monoclinic La8Sn3BiON2F (P21)
functional: r²SCAN
unit cell volume: 936.3 Å³
number of formula units Z: 2

monoclinic CdGeS2 (Pm)
functional: GGA-PBEsol
unit cell volume: 78.85 Å³
number of atoms in the cell: 4

Ti2N (P-3m1)
functional: GGA-PBEsol
volume of the conventional unit cell: 36.25 Å³
number of atoms in the cell: 3

tetragonal ordered BiOBr0.5Cl0.5 (P4/nmm)
functional: r2SCAN+D4
volume of the unit cell: 239.4 Å³
number of atoms in the cell: 12

tetragonal AcFe2Si2 (I4/mmm)
functional: r²SCAN
unit-cell volume (10 atoms): 183.8 Å³
volume per atom: 18.38 Å³

Mg2ZnIn8 (P4/mmm)
functional: r²SCAN
volume of the unit cell: 266.0 Å³
number of atoms in the cell: 11

LaAuZnP2 (P3m1)
functional: SCAN+rVV10
cell volume (5 atoms): 101.9 Å³

orthorhombic Ga7Ge2 (Amm2)
functional: r²SCAN
unit cell volume: 386.3 Å³
number of formula units Z: 2

cubic Y2CuPt (Fm-3m)
functional: OFR2
cell volume V: 326.9 Å³
number of formula units Z: 4
volume per atom: 20.43 Å³

Hg3BrF (Imm2)
functional: r2SCAN+rVV10
cell volume V: 266.3 Å³
number of formula units Z: 2

trigonal MnPtTe2S (P-3m1)
functional: r2SCAN+rVV10
unit cell volume (10 atoms): 234.9 Å³
volume per atom: 23.49 Å³

tetragonal LaCu2 (I41/amd)
functional: GGA-PBEsol
unit cell volume (Z = 4): 241.1 Å³

CrNiO3 (R-3)
functional: HSE
unit cell volume (hexagonal axes): 283.7 Å³
number of atoms in the cell: 30
volume per atom: 9.456 Å³

LiBiO2 (P63/mmc)
functional: SevenNet-l3i5 (machine-learned potential)
volume of the conventional unit cell: 140.1 Å³
number of atoms in the cell: 8

cubic TiGe (F-43m)
functional: r²SCAN
unit-cell volume: 196.9 Å³
number of formula units Z: 4

trigonal NaLiCdO2 (P3m1)
functional: r²SCAN
conventional cell volume (Z = 1): 61.86 Å³

YLaPdCu (F-43m)
functional: SevenNet-0 (machine-learned potential)
unit cell volume: 369.2 Å³
number of atoms in the cell: 16
volume per atom: 23.07 Å³

double perovskite cesium silver indium bromide
functional: PET-MAD-S 1.6+D3(BJ) (machine-learned potential)
unit cell volume (40 atoms): 1321 Å³

tetragonal Ni3Ge (I4/mmm)
functional: r²SCAN
cell volume V: 88.31 Å³
number of atoms in the cell: 8
volume per atom: 11.04 Å³

monoclinic Mg2Sn2SiO8 (C2/m)
functional: MACE-MPA-0 (machine-learned potential)
conventional cell volume (26 atoms): 305.9 Å³

tetragonal CsAu2Hg2 (I4/mmm)
functional: r2SCAN+rVV10
conventional cell volume (10 atoms): 278.5 Å³

cubic ZrRhAs (F-43m)
functional: PET-MAD-S 1.6 (machine-learned potential)
cell volume V: 226.0 Å³
number of atoms in the cell: 12

MgCdS2 (P3m1)
functional: GGA-PBE
unit cell volume: 98.23 Å³
number of formula units Z: 1

cubic LiCu12Al16 (I-43m)
functional: r²SCAN
conventional cell volume (58 atoms): 790.5 Å³

rhombohedral InSnTe (R-3m)
functional: r2SCAN+rVV10
unit cell volume (hexagonal axes): 645.1 Å³
number of atoms in the cell: 18
volume per atom: 35.84 Å³

tetragonal Cu2AlInSe4 (I-4)
functional: GGA-PBEsol
unit cell volume: 363.1 Å³
number of formula units Z: 2

Ba4SSe3 (R-3m)
functional: PET-MAD-S 1.6 (machine-learned potential)
unit cell volume (hexagonal axes, 24 atoms): 855.0 Å³

monoclinic HgSb4S8 (C2/c)
functional: SCAN
unit cell volume (Z = 8): 2573 Å³

rhombohedral Cs2LiCr3F12 (R-3m)
functional: r2SCAN+U
unit cell volume (hexagonal axes): 808.4 Å³
number of formula units Z: 3
volume per atom: 14.97 Å³

pyrochlore scandium disilicate (Fd-3m)
functional: rSCAN
unit-cell volume: 799.7 Å³
number of atoms in the cell: 88
volume per atom: 9.087 Å³

LiPd2Zn (Fm-3m)
functional: PET-MAD-S 1.6 (machine-learned potential)
unit cell volume (Z = 4): 215.7 Å³

orthorhombic EuPtSb (Pnma)
functional: r²SCAN
conventional cell volume (Z = 4): 280.6 Å³
volume per atom: 23.38 Å³